According to r²SCAN, ZrPdCuIn (F-43m) has an interband ε2 (3 eV) of 11 and an interband ε2 (5 eV) of 14.

At the r²SCAN level, tetragonal Ta4Al5 (I4/mmm) shows an interband ε2 (3 eV) of 21 and an interband ε2 (5 eV) of 14.

According to r²SCAN, ScTiPd2 (Fm-3m) has an interband ε2 (0.5 eV) of 108, an interband ε2 (0.75 eV) of 38, an interband ε2 (1 eV) of 28, an interband ε2 (1.25 eV) of 22, an interband ε2 (1.5 eV) of 14 and an interband ε2 (2 eV) of 4.9.

According to r²SCAN, tetragonal La2ScIr4Sb3 (P-4m2) has an interband ε2 (3 eV) of 15 and an interband ε2 (5 eV) of 11.